Computed values

Q: What does AM05 give for β-quartz GeO2 (P6222)?
A: The cell volume is 148.3 Å³, the number of formula units Z is 3 and the volume per atom is 16.48 Å³.

Task: estimate the r2SCAN+rVV10 result for CrNi2Pd (P4/mmm).
Answer: cell volume 48.65 Å³ and number of atoms in the cell 4

Q: What does PBE give for Cs2MnSnS4 (I-4)?
A: The cell volume (Z = 2) is 515.7 Å³.

Q: What does LDA give for W2AuAl5 (P4/mmm)?
A: The cell volume is 119.9 Å³, the number of formula units Z is 1 and the volume per atom is 14.99 Å³.